DFT results

r²SCAN+U predicts that tetragonal calcium vanadium oxide (CaV$_{4}$O$_{9}$) (space group P4/n) has a bulk modulus K at T = 0 K of 50 GPa, a bulk modulus K at T = 300 K of 49 GPa, a heat capacity at constant pressure (T = 300 K) of 256 J/(mol K) and a heat capacity per unit mass at 300 K of 0.661 J g⁻¹ K⁻¹.